Calculated properties

compound & space group & method & unit cell volume [Å³] & number of formula units Z & volume per atom [Å³] \\
\hline
HfZrTa2Si2 (hafnium zirconium tantalum silicide) & I4mm & HSE06 & 214.9 & 2 & 17.90 \\